Calculated properties

- Cr5O9 [P-1]: r2SCAN+U unit cell volume 270.8 Å³, number of formula units Z 2, volume per atom 9.670 Å³
- HgTe [P63/mmc]: r²SCAN unit cell volume 145.9 Å³, number of atoms in the cell 4, volume per atom 36.48 Å³
- Ga5CoTi [P4/mmm, #123]: PET-OMAD-S (machine-learned potential) unit cell volume (Z = 1) 103.4 Å³
- B6As [R-3m]: MS2 unit cell volume (hexagonal axes, Z = 6) 384.7 Å³
- SnCd2SiSb4 [I-42m, #121]: GGA-PBEsol unit cell volume 511.8 Å³, number of formula units Z 2
- Ga4NbZr [F-43m, #216]: LDA unit cell volume 372.5 Å³, number of atoms in the cell 24
- rhombohedral samarium oxyfluoride: GGA-PBEsol unit cell volume (hexagonal axes, 18 atoms) 250.0 Å³
- Cs3Ag [P21/m]: r²SCAN unit cell volume 670.0 Å³, number of atoms in the cell 8